Calculated properties

Within r2SCAN, double perovskite Ba2ScOsO6 is found to have a volumetric mass density of 7.41 g cm⁻³, a decomposition energy (negative if stable) of -121 meV/atom and a cohesive energy Ec of 6.12 eV/atom.

PtFeCoNi (Pmm2, No. 25) was studied in MACE-MPA-0 (machine-learned potential), where its bulk modulus equals 194 GPa.

A freestanding sheet of copper aluminum diselenide (Amm2, No. 38) (number of layers: 1) was studied in rev-vdW-DF2, where its cleavage energy Ecl equals 0.33 J/m^2.

hcp hafnium (P63/mmc, No. 194) was studied in PBEsol, where its c-axis resistivity–mean free path product equals 11.29 10⁻¹⁶ Ω m².

Within r2SCAN, TiIrP (F-43m, No. 216) is found to have an ion-clamped dielectric constant of 15.80, a lowest optical phonon frequency ω_opt(Γ) of 253 cm^-1 and a wavenumber of the highest vibrational mode at the Brillouin zone center with TO–LO splitting of 317 cm^-1.

Within HSE06, K3Na3(NO2)Br5 (Cm, No. 8) is found to have a computed electronic band gap of 4.68 eV.

lead aluminate (Ama2, No. 40) (temperature: 300) was studied in r2SCAN, where its four-phonon contribution to the total scattering rate of heat-carrying phonons at 300 K (BTE, r2SCAN) equals 22 % and its mean free path above which phonons carry half of the heat at 300 K (Boltzmann transport, r²SCAN) equals 2.6 nm.

Within r2SCANh, Sr2FeInO5 (Ima2, No. 46) is found to have a formation energy from the elements of -2.42 eV/atom.